Calculated properties

Within PBEsol, TiTa2Mo3 in Cmm2 is found to have an average DOS within approximately ±0.2 eV of the Fermi level of 1.017 states/eV per atom, a GH of 73.73 GPa, a modulus of elasticity (Hill average) of 198.6 GPa, a ħω_p (directional average) of 6.109 eV, a (ρλ)_avg over directions of 7.044 10⁻¹⁶ Ω m² and a VRH Poisson's ratio of 0.347.
Within LDA, Nb₃CrAl₂B₂ in P3m1, no. 156 (using the Nb₃CrAl₂C₂ cell parameters) is found to have an average DOS within approximately ±0.2 eV of the Fermi level of 0.442 states/eV per atom.
Within vdW-DF3-opt1, Mo₄Ni₃ in P6/mmm, no. 191 is found to have an average DOS within approximately ±0.2 eV of the Fermi level of 1.128 states/eV per atom.
Within r2SCAN, ordered In₀.₂₅Al₀.₇₅ in Cmmm, no. 65 is found to have an average DOS within approximately ±0.2 eV of the Fermi level of 0.393 states/eV per atom, a ħω_p (directional average) of 12.00 eV and a (ρλ)_avg over directions of 5.521 10⁻¹⁶ Ω m².
Within PBEsol, Sn₂CGe in P6₃mc, no. 186 is found to have an average DOS within approximately ±0.2 eV of the Fermi level of 0.224 states/eV per atom.
Within LDA, RbSrMg₄ in F-43m, no. 216 (remark: doubtful) is found to have an average DOS within approximately ±0.2 eV of the Fermi level of 0.803 states/eV per atom.
Within TPSS, Zr₂GaSb₃ in P-4m2, no. 115 (shear strain of +1.2% between the [100] and [001] directions) is found to have an average DOS within approximately ±0.2 eV of the Fermi level of 0.369 states/eV per atom.
Within WC, Nb₈Re in I4/mmm, no. 139 (at 16 GPa) is found to have an average DOS within approximately ±0.2 eV of the Fermi level of 1.016 states/eV per atom.